compound, symmetry, system, functional, change in volume [%]
BaCaAu₂Ag₂, P-3m1, at 8 GPa, r2SCAN, -11.72
Ga₃P₂Sb, I-4m2, at 3 GPa, r2SCAN, -3.667
Mg3WPd12, P4/mmm, at 3 GPa, r2SCAN, -1.772
LiNbO3-type LiTaO₃, -, at 5 GPa, r2SCAN, -3.406